{"compound": "C12H15N2O4Re", "space_group": "P-1", "method": "r²SCAN+rVV10", "computed smallest same-k valence-to-conduction gap with SOC [eV]": 3.95}
{"compound": "Na2TeO4", "space_group": "Pbcn", "method": "r²SCAN", "computed smallest same-k valence-to-conduction gap with SOC [eV]": 2.79}
{"compound": "KTlIn2Cl4", "space_group": "P2/m", "method": "r²SCAN+rVV10", "computed smallest same-k valence-to-conduction gap with SOC [eV]": 1.90}